Calculations on magnesium orthovanadate [Cmce, #64] with r2SCAN yield a Fröhlich coupling α of the holes of 4.50, a binding of the holes' large polaron of 389.1 meV, a mass of the holes' large polaron of 13.338 mₑ, an electronic permittivity behind the polarons of 3.56 and a static permittivity behind the polarons of 9.0.